Calculations on a substitutional silicon impurity at the arsenic site in Zn2As2O7 (space group C2/c) (Wyckoff position 8f (0.24, 0.02, 0.54)) with r2SCAN with HSE06 band edges (remark: further charges may be stable) yield a full width at half maximum of the emission band at 300 K for electron capture at charge 0 of 0.73 eV.
Calculations on cobalt-niobium-silicon glass (65 at.% Co, 20 at.% Nb and 15 at.% Si) with r2SCAN (remark: a learned potential made the glass; this method failed its lab check) yield a phononic thermal conductivity kph at 300 K of 0.79 W/m-K.
Calculations on ZrSnS4 (space group P2/m) with rev-vdW-DF2 yield a softest optical mode frequency at q = 0 (negative if unstable) of 26.11 1/cm.
Calculations on holes in SrB2S4 (space group P21/c) with r2SCAN+SOC yield a max. power factor/τ (T = 300 K) of 13 ×10¹⁰ W/(m K² s), a max. power factor/τ (T = 600 K) of 18 ×10¹⁰ W/(m K² s) and a max. power factor/τ (T = 900 K) of 19 ×10¹⁰ W/(m K² s).
Calculations on K6NiCl8 (space group Fm-3m) with r2SCAN+U+rVV10 yield an E_hull of 32 meV atom⁻¹ and a mass density of 2.09 g/cc.
Calculations on La2Au2Sn (space group P4/mbm) with r2SCAN yield a K0 of 74 GPa.
With r2SCAN, we obtain for Ti3TaN2 (space group Cmcm) an absorptive part of the interband relative permittivity at 0.5 eV of 38, an absorptive part of the interband relative permittivity at 0.75 eV of 32, an absorptive part of the interband relative permittivity at 1 eV of 24, an absorptive part of the interband relative permittivity at 1.25 eV of 20, an absorptive part of the interband relative permittivity at 1.5 eV of 19 and an absorptive part of the interband relative permittivity at 2 eV of 21.
With r2SCAN+rVV10, we obtain for C7H17Cl3NOTa (space group P-1) a principal component of the electric field gradient at the nitrogen site of 4.68 ×10²¹ V/m², a ηQ(N) of 0.64, an absolute value of the nuclear quadrupole coupling constant of nitrogen of 2.31 MHz, a highest N NQR frequency of 2.11 MHz, a principal component of the electric field gradient at the tantalum site of -23.4 ×10²¹ V/m² and a ηQ(Ta) of 0.91.
Calculations on the SrFeCoGe2(101) surface (space group I-4m2) (outermost layer Ge, subsurface Co) with r2SCAN yield a work function of 4.53 eV.
Calculations on O vacancy in As2O5 (space group P212121) (site 4a at 0.1 0.32 0.54) with DD-RSH-CAM yield a trap level Et − Ev (+2/+1) of 4.12 eV, a trap depth Ec − Et (+2/+1) of 1.79 eV, a trap level Et − Ev (+1/0) of 4.48 eV, a trap depth Ec − Et (+1/0) of 1.43 eV, a trap level Et − Ev (0/-1) of 4.79 eV and a trap depth Ec − Et (0/-1) of 1.12 eV.
With r2SCAN, we obtain for Ti4VGe3 (space group I4/mcm) a mean atoms-in-molecules (AIM) charge on Ti of 1.10 e, a mean atoms-in-molecules (AIM) charge on V of 0.58 e and a mean atoms-in-molecules (AIM) charge on Ge of -1.66 e.
Calculations on ZrPd3Au3 (space group P63/m) with r2SCAN yield an absorptive part of the interband relative permittivity at 3 eV of 16 and an absorptive part of the interband relative permittivity at 5 eV of 8.2.
Calculations on CuRhSiS4 (space group Imma) with r2SCAN yield a Cu RMS displacement per axis at 298 K of 0.092 Å, a Rh RMS displacement per axis at 298 K of 0.057 Å, a Si RMS displacement per axis at 298 K of 0.071 Å and a S RMS displacement per axis at 298 K of 0.067 Å.
Calculations on a sheet of TiSTe (space group R-3m) (3 ML) with rVV10 yield a cleavage energy Ecl of 0.42 J/m^2.
Calculations on CaMg9Pd3 (space group C2/m) with r2SCAN yield a nearest-neighbour Mg–Pd distance of 2.73 Å and a nearest-neighbour Ca–Mg distance of 3.29 Å.
Calculations on Sc2IrAuGa4 (space group Amm2) with r2SCAN yield an absorptive part of the interband relative permittivity at 0.5 eV of 45, an absorptive part of the interband relative permittivity at 0.75 eV of 26, an absorptive part of the interband relative permittivity at 1 eV of 24, an absorptive part of the interband relative permittivity at 1.25 eV of 26, an absorptive part of the interband relative permittivity at 1.5 eV of 27 and an absorptive part of the interband relative permittivity at 2 eV of 22.